| Formula | Space group | Case | measured | Functional | Remark | Result |
|---|---|---|---|---|---|---|
| Ba2AuZn3Ge4 | #115 | - | - | r²SCAN | - | energy above the hull (EAH) 41 meV per atom; cohesive energy E_c 3.18 eV per atom; density of states at the Fermi level 0.31 per eV per atom; unrenormalised electronic heat capacity coefficient 7.2 mJ/(mol K²); crystal density 7.26 g cm⁻³; ΔH_f (incl. SOC) -0.445 eV per atom |
| CrIr3 | #221 | +1% [111] uniaxial strain | - | PBEsol+DMFT | - | Sommerfeld coefficient 18.412 mJ/(mol K²) |
| amorphous As49Se51 | - | - | - | r2SCAN+rVV10 | a learned potential made the glass | phonon entropy at 300 K 4.97 k_B per atom; energy of zero-point motion 26.5 meV per atom |
| glassy Zr0.72Ti0.18N0.1 | - | - | - | r²SCAN | a learned potential made the glass; some cells are partly ordered | phonon entropy at 300 K 4.13 k_B per atom; energy of zero-point motion 33.5 meV per atom |
| glassy Al0.28Si0.27K0.25B0.2O1.39 | - | - | - | r2SCAN+rVV10 | a learned potential made the glass | phonon entropy at 300 K 2.10 k_B per atom; energy of zero-point motion 94.9 meV per atom |
| VW | #227 | 2/2 superlattice | - | PBEsol+DMFT | - | Sommerfeld coefficient 5.696 mJ/(mol K²) |
| Ba3Sr3As4P2 | #189 | - | - | PET-OMAD-S (machine-learned potential) | - | min. optical phonon freq. at Γ (imag. as negative) 75.79 cm^-1; average linear thermal expansion coefficient at 300 K 13.61 ×10⁻⁶ K⁻¹; heat-capacity-weighted average of the mode Grüneisen parameters at 300 K 1.258; constant-pressure heat capacity at 300 K 293.2 J/(mol K); entropy at 298.15 K 490.1 J/(mol K) |
| TiCoPdCu | #99 | - | - | r²SCAN | - | energy above the hull (EAH) 61 meV per atom; cohesive energy E_c 4.66 eV per atom; density of states at the Fermi level 0.26 per eV per atom; unrenormalised electronic heat capacity coefficient 2.48 mJ/(mol K²); crystal density 8.68 g cm⁻³ |
| YPd4Ge2 | #136 | - | - | r²SCAN | - | energy above the hull (EAH) 20 meV per atom; cohesive energy E_c 4.78 eV per atom; density of states at the Fermi level 0.46 per eV per atom; unrenormalised electronic heat capacity coefficient 7.56 mJ/(mol K²); crystal density 9.19 g cm⁻³ |
| Sr5Cu | #8 | - | - | r²SCAN | - | energy above the hull (EAH) 69 meV per atom; cohesive energy E_c 2.10 eV per atom; density of states at the Fermi level 0.63 per eV per atom; unrenormalised electronic heat capacity coefficient 8.94 mJ/(mol K²); crystal density 2.93 g cm⁻³ |
| Ti2Si | #140 | lattice fixed to that of Ti2Ge | - | PBEsol+DMFT | - | Sommerfeld coefficient 5.169 mJ/(mol K²) |
| Ac6SbO12 | #148 | - | - | r²SCAN | - | energy above the hull (EAH) 56 meV per atom; cohesive energy E_c 6.22 eV per atom; density of states at the Fermi level 0.64 per eV per atom; unrenormalised electronic heat capacity coefficient 28.5 mJ/(mol K²); crystal density 8.25 g cm⁻³; ΔH_f (incl. SOC) -3.178 eV per atom |
| Gd2Ir3Ge5 | #72 | - | - | r²SCAN | - | energy above the hull (EAH) 0.0 meV per atom; cohesive energy E_c 5.65 eV per atom; density of states at the Fermi level 0.34 per eV per atom; unrenormalised electronic heat capacity coefficient 8.0 mJ/(mol K²); crystal density 11.52 g cm⁻³; ΔH_f (incl. SOC) -0.762 eV per atom |
| Mg6CuAu5 | #65 | - | - | r²SCAN | - | energy above the hull (EAH) 16 meV per atom; cohesive energy E_c 3.13 eV per atom; density of states at the Fermi level 0.26 per eV per atom; unrenormalised electronic heat capacity coefficient 7.4 mJ/(mol K²); crystal density 9.64 g cm⁻³; ΔH_f (incl. SOC) -0.531 eV per atom |
| Y3CrAl3Si2 | #189 | - | - | r²SCAN | - | energy above the hull (EAH) 14 meV per atom; cohesive energy E_c 4.63 eV per atom; density of states at the Fermi level 0.27 per eV per atom; unrenormalised electronic heat capacity coefficient 5.76 mJ/(mol K²); crystal density 4.29 g cm⁻³ |
| VCuAs | P4/nmm | - | - | PBEsol+DMFT | - | Sommerfeld coefficient 5.793 mJ/(mol K²) |
| TiVTc2 | #225 | - | - | r²SCAN | - | energy above the hull (EAH) 6 meV per atom; cohesive energy E_c 5.97 eV per atom; density of states at the Fermi level 0.71 per eV per atom; unrenormalised electronic heat capacity coefficient 6.68 mJ/(mol K²); crystal density 8.66 g cm⁻³ |
| TiP | P63/mmc | - | TiP (hexagonal, P63/mmc): density 4.08 g/cm³ (298 K) | r²SCAN | - | energy above the hull (EAH) 47 meV per atom; cohesive energy E_c 5.30 eV per atom; density of states at the Fermi level 0.74 per eV per atom; unrenormalised electronic heat capacity coefficient 3.50 mJ/(mol K²); crystal density 4.13 g cm⁻³ |
| Ti3ZnC2 MAX phase | - | element: Zn, at: M | - | r2SCAN, harmonic, at constant volume | - | harmonic heat capacity C_V at 298 K (r2SCAN) 113.4 J/(mol K) |
| TaRuAu | I4mm | - | - | PBEsol+DMFT | - | Sommerfeld coefficient 1.284 mJ/(mol K²) |
| BaNiGe3 | #107 | - | - | PBEsol+DMFT | - | Sommerfeld coefficient 4.820 mJ/(mol K²) |
| SrZrRh2 | #123 | - | - | PBEsol+DMFT | - | Sommerfeld coefficient 3.648 mJ/(mol K²) |
| BaBi2O6 | #70 | - | - | r²SCAN | - | isochoric heat capacity C_V at T = 50 K 47.7 J/(mol K); isochoric heat capacity C_V at T = 100 K 90.9 J/(mol K); isochoric heat capacity C_V at T = 200 K 150.3 J/(mol K); isochoric heat capacity C_V at T = 298 K 181.8 J/(mol K); isochoric heat capacity C_V at T = 600 K 211.5 J/(mol K); isochoric heat capacity C_V at T = 1000 K 219.6 J/(mol K) |
| CaYMn2O6 | #26 | - | - | r2SCAN+U | - | energy above the hull (EAH) 0.0 meV per atom; density of states at the Fermi level 0.15 per eV per atom; unrenormalised electronic heat capacity coefficient 3.5 mJ/(mol K²); crystal density 5.14 g cm⁻³ |
| amorphous As11Ge11Se62Te16 | - | - | - | r2SCAN+rVV10 | a learned potential made the glass | phonon entropy at 300 K 5.23 k_B per atom; energy of zero-point motion 24.9 meV per atom |
| a-Fe0.66Co0.24B0.1 | - | - | - | r²SCAN | a learned potential made the glass | phonon entropy at 300 K 3.30 k_B per atom; energy of zero-point motion 42.4 meV per atom |
| Hf2V3Fe | #194 | - | - | PBEsol+DMFT | - | Sommerfeld coefficient 14.742 mJ/(mol K²) |
| Cu2HgMnS4 | I-42m | - | - | r²SCAN | - | energy above the hull (EAH) 33 meV per atom; cohesive energy E_c 3.37 eV per atom; density of states at the Fermi level 0.35 per eV per atom; unrenormalised electronic heat capacity coefficient 6.64 mJ/(mol K²); crystal density 5.35 g cm⁻³; ΔH_f (incl. SOC) -0.460 eV per atom |
| Dy2ReC2 | #62 | - | - | r²SCAN | 4f levels left out | energy above the hull (EAH) 0.0 meV per atom; density of states at the Fermi level 0.37 per eV per atom; unrenormalised electronic heat capacity coefficient 4.35 mJ/(mol K²); crystal density 10.8 g cm⁻³; ΔH_f (incl. SOC) -0.560 eV per atom |
| ScMo2C2H | Imm2 | - | - | a learned potential, harmonic, at constant volume, without any electrons' part, on a structure that the potential relaxed and DFT didn't | - | harmonic heat capacity at 298 K by a learned potential 98.4 J/(mol K) |
| SrCa2Mg | #99 | - | - | r2SCAN, harmonic | - | ω_upper/ω_lower of the lowest phonon gap (r2SCAN, 1 if none) 1; E_ZPE (r2SCAN) 21.0 meV per atom; r2SCAN vibrational entropy at 298 K 170.0 J/(mol K) |
| NiAsSe | #198 | - | NiAsSe (jolliffeite, Pa-3): density 7.1 g/cm³ (calculated from X-ray cell) | r²SCAN | - | energy above the hull (EAH) 0.0 meV per atom; cohesive energy E_c 3.66 eV per atom; density of states at the Fermi level 0.52 per eV per atom; unrenormalised electronic heat capacity coefficient 3.69 mJ/(mol K²); crystal density 7.08 g cm⁻³ |